Computed values

Task: estimate the PBEsol result for the point defect Mn_V in spinel FeV2O4 (1 in 8).
Answer: lattice parameter along the a axis 8.302 angstrom, average bond length at the dopant site (6 nearest neighbors) 2.053 angstrom and atomic volume change ΔΩ/Ω0 0.424 %

Q: What does r2SCAN give for orthorhombic AgCuHgGeSe4 (space group Ama2, #40) (+2.4% uniaxial strain along [100])?
A: The lattice parameter along the a axis is 8.852 angstrom, the unit-cell parameter b is 8.261 angstrom, the lattice constant c is 11.01 angstrom, the mass density is 6.272 g/cc, the mean distance to the closest neighbouring atom is 2.448 angstrom and the min. Hg–1NN distance is 2.581 angstrom.

Task: estimate the r2SCAN result for the point defect Mo_Hf (13-fold site) in hexagonal Hf6CoGa2 (space group P-62m, #189) (8.33% Mo).
Answer: lattice parameter along the a axis 7.664 angstrom, lattice constant c 3.297 angstrom, average bond length at the dopant site (13 nearest neighbors) 3.058 angstrom and atomic volume change ΔΩ/Ω0 -2.290 %

Q: What does r2SCAN give for orthorhombic TaNiGa (space group Cmcm, #63) (-2% biaxial strain in the (010) plane)?
A: The lattice parameter along the a axis is 3.888 angstrom, the unit-cell parameter b is 11.22 angstrom, the lattice constant c is 3.841 angstrom, the mass density is 12.26 g/cc, the mean distance to the closest neighbouring atom is 2.510 angstrom and the min. Ta–1NN distance is 2.575 angstrom.